First-principles data

[HSE06 hybrid DFT] ZB indium monophosphide, sulfur-sulfur pair (S_P–S_P): pair binding energy (S_P^+1 + S_P^+1 → (S_P-S_P)^+2, energy cost of separating the pair) = -0.28 eV